Computed values

BaSr2Ga [P4mm, No. 99] by PET-OMAD-S (machine-learned potential) -> bulk elastic modulus 16 GPa
Sc2Co2Si2C [C2/m] by DFT (r2SCAN) (remark: metallic, and in good metals electrons carry most of the heat) -> K/G 1.74, vl 7.53 km s⁻¹, speed of sound (transverse waves) 4.29 km s⁻¹, Debye-averaged speed of sound 4.77 km s⁻¹, Debye temp. 597 K, minimum lattice thermal conductivity 1.6 W m⁻¹ K⁻¹
C13H18BrNO2 [P21] by r²SCAN + spin-orbit coupling -> spin-orbit-induced spin splitting in the valence band 0.00 meV, energy separation of the spin-split conduction bands 0.00 meV
Al8Ta6O27F [P1, No. 1] by hybrid DFT (HSE06) -> calculated band gap with SOC 1.38 eV
Tl2BeCl4 [P21/m] by r²SCAN+rVV10 -> average Bader volume per Tl atom 30.1 Å3, average Bader volume per Be atom 1.8 Å3, average Bader volume per Cl atom 29.8 Å3
V3N2 [Pmn21, No. 31] by DFT (PBEsol) -> volumetric mass density 6.32 g cm⁻³, formation energy with respect to competing phases 83 meV/atom, total density of states (TDOS) at EF 0.67 per eV per atom
NaH5P2O6 [Cc, No. 9] by hybrid DFT (HSE06) -> calculated Eg^dir 8.10 eV, calculated band gap with SOC 8.10 eV
Zr3RhGa5 [P-62m] by DFT (r2SCAN) -> single-crystal elastic constant C11 218 GPa, single-crystal elastic constant C12 85.6 GPa, single-crystal elastic constant C13 100 GPa, single-crystal elastic constant C33 221 GPa, single-crystal elastic constant C44 109 GPa